First-principles data

ZrS3 (space group P2_1/m, no. 11), substitutional phosphorus on the sulfur site (PS), atomic position 2e: 0.03, 0.25, 0.83 / r²SCAN+rVV10 with HSE06 band edges / zero phonon line (hole capture at charge -1): 1.26 eV / relaxation energy (hole capture at charge -1): 0.27 eV / mean phonon energy (hole capture at charge -1): 34 meV / lower bound on the Huang Rhys factor (hole capture at charge -1): 7.8 / classical barrier to nonradiative capture (hole capture at charge -1): 0.93 eV / emission peak if radiative (hole capture at charge -1): 1.00 eV
ReMg3H7(11-20) surface (space group P6_3/mmc, no. 194), outermost layer a half layer of H, subsurface Mg3ReH3, from the bulk band edges / r²SCAN / surface ionization energy: 5.09 eV